DFT results

Li$_{2}$VBr$_{2}$Cl$_{2}$ (space group Cmmm)
functional: r2SCAN+U
volume: 21.3 Å³/atom